Computed values

* LiSmOSe in P4/nmm: DFT-PBE volume per atom 18.0 Å^3/atom
* RbLaO2 in R-3m: r2SCAN+U calculated density 5.38 g/cm^3, decomposition energy (negative if stable) -118 meV atom⁻¹